DFT results

| formula | space group | functional | result |
|---|---|---|---|
| CaTi4SiN3 | Cmcm | DFT-r2SCAN | unit cell volume (36 atoms) 489.2 Å³ |
| FeB-type titanium monosilicide | Pnma | rMS-RPBEl | unit cell volume (8 atoms) 119.3 Å³ |
| Zr5CuBi3 | P63/mcm | DFT-r2SCAN | unit cell volume 394.2 Å³; number of atoms in the cell 18; volume per atom 21.90 Å³ |
| hcp hafnium | - | DFT-PBE | unit cell volume 44.90 Å³; number of atoms in the cell 2 |
| CsPbI3 | Pm-3m | MACE-MPA-0 (machine-learned potential) | unit cell volume 263.4 Å³; number of atoms in the cell 5; volume per atom 52.67 Å³ |
| CoAg4Cu3 | Pm | PET-OMat-S (machine-learned potential) | unit cell volume (8 atoms) 118.4 Å³ |
| Ho3Ag3Mn2S8 | P-4 | DFT-PBE | unit cell volume (16 atoms) 400.8 Å³ |
| Mg2Nb2O7 | C2/m | DFT-HSE06 | unit cell volume 271.9 Å³; number of atoms in the cell 22; volume per atom 12.36 Å³ |
| chalcopyrite zinc silicon nitride | - | PBEsol+U | unit cell volume 160.1 Å³; number of atoms in the cell 16 |
| TiNi2Al | Fm-3m | EAM (force field) | unit cell volume 222.7 Å³; number of atoms in the cell 16; volume per atom 13.92 Å³ |
| Sr2AlSbO6 | I4/m | r2SCAN+rVV10 | unit cell volume (20 atoms) 232.8 Å³ |
| Pd2SeS3 | P21 | rVV10 | unit cell volume 245.6 Å³; number of formula units Z 2 |